When L21 MnFe₂Si is calculated with DFT-r2SCAN (remark: other calculations of this phase find no net moment), the net magnetic moment is 3.0 μB per formula unit.